Calculated properties

Task: estimate the r2SCAN meta-GGA result for TaAgAu2 (R3m).
Answer: plasma frequency 5.73 eV, rms Fermi velocity 7.26 ×10⁵ m/s, resistivity times mean free path 11.4 ×10⁻¹⁶ Ω m², lowest plasma frequency 5.11 eV, highest plasma frequency 6.02 eV and resistivity times mean free path along best axis 10.9 ×10⁻¹⁶ Ω m²

Task: estimate the r2SCAN meta-GGA result for Au4SiSb (P-1).
Answer: plasma frequency 3.47 eV, rms Fermi velocity 5.80 ×10⁵ m/s, resistivity times mean free path 25.4 ×10⁻¹⁶ Ω m², lowest plasma frequency 3.11 eV, highest plasma frequency 3.86 eV and resistivity times mean free path along best axis 21.1 ×10⁻¹⁶ Ω m²

Q: What does r2SCAN meta-GGA give for Sc4Rh3 (R-3m)?
A: The plasma frequency is 3.69 eV, the rms Fermi velocity is 3.98 ×10⁵ m/s, the resistivity times mean free path is 15.5 ×10⁻¹⁶ Ω m², the lowest plasma frequency is 3.53 eV, the highest plasma frequency is 3.99 eV and the resistivity times mean free path along best axis is 13.3 ×10⁻¹⁶ Ω m².

Q: What does r2SCAN meta-GGA give for Y6Cu2C (P21/c)?
A: The plasma frequency is 1.49 eV, the rms Fermi velocity is 1.43 ×10⁵ m/s, the resistivity times mean free path is 34.4 ×10⁻¹⁶ Ω m², the lowest plasma frequency is 1.25 eV, the highest plasma frequency is 1.80 eV and the resistivity times mean free path along best axis is 24.2 ×10⁻¹⁶ Ω m².

Task: estimate the r2SCAN meta-GGA result for Sr2Ag5Ga5 (Pmmm).
Answer: plasma frequency 5.53 eV, rms Fermi velocity 8.17 ×10⁵ m/s, resistivity times mean free path 14.2 ×10⁻¹⁶ Ω m², lowest plasma frequency 4.80 eV, highest plasma frequency 6.04 eV and resistivity times mean free path along best axis 12.6 ×10⁻¹⁶ Ω m²

Q: What does r2SCAN meta-GGA give for VRh4Ga3 (P4/mmm)?
A: The plasma frequency is 3.41 eV, the rms Fermi velocity is 4.39 ×10⁵ m/s, the resistivity times mean free path is 19.7 ×10⁻¹⁶ Ω m², the lowest plasma frequency is 3.34 eV, the highest plasma frequency is 3.44 eV and the resistivity times mean free path along best axis is 18.9 ×10⁻¹⁶ Ω m².

Task: estimate the r2SCAN meta-GGA result for TiCo10B3 (Fm-3m).
Answer: plasma frequency 2.75 eV, rms Fermi velocity 2.04 ×10⁵ m/s, resistivity times mean free path 18.8 ×10⁻¹⁶ Ω m² and spin polarisation of current 74 %

Task: estimate the r2SCAN meta-GGA result for Mg5CuAu6 (Immm).
Answer: plasma frequency 7.68 eV, rms Fermi velocity 12.2 ×10⁵ m/s, resistivity times mean free path 10.6 ×10⁻¹⁶ Ω m², lowest plasma frequency 7.33 eV, highest plasma frequency 8.03 eV and resistivity times mean free path along best axis 9.73 ×10⁻¹⁶ Ω m²

Task: estimate the r2SCAN meta-GGA result for La3Ru4Ga4 (I-43m).
Answer: plasma frequency 2.49 eV, rms Fermi velocity 2.66 ×10⁵ m/s and resistivity times mean free path 22.6 ×10⁻¹⁶ Ω m²

Q: What does r2SCAN meta-GGA give for Au7In2Ga2 (C2/m)?
A: The plasma frequency is 5.53 eV, the rms Fermi velocity is 9.73 ×10⁵ m/s, the resistivity times mean free path is 16.5 ×10⁻¹⁶ Ω m², the lowest plasma frequency is 4.59 eV, the highest plasma frequency is 6.74 eV and the resistivity times mean free path along best axis is 11.7 ×10⁻¹⁶ Ω m².

Q: What does r2SCAN meta-GGA give for Sc4AsP3 (Cmmm)?
A: The plasma frequency is 2.43 eV, the rms Fermi velocity is 6.48 ×10⁵ m/s, the resistivity times mean free path is 55.7 ×10⁻¹⁶ Ω m², the lowest plasma frequency is 2.33 eV, the highest plasma frequency is 2.63 eV and the resistivity times mean free path along best axis is 48.9 ×10⁻¹⁶ Ω m².

Q: What does r2SCAN+rVV10 give for Y4PtTe3 (Cmmm)?
A: The plasma frequency is 2.35 eV, the rms Fermi velocity is 3.33 ×10⁵ m/s, the resistivity times mean free path is 32.5 ×10⁻¹⁶ Ω m², the lowest plasma frequency is 1.95 eV, the highest plasma frequency is 2.66 eV and the resistivity times mean free path along best axis is 26.3 ×10⁻¹⁶ Ω m².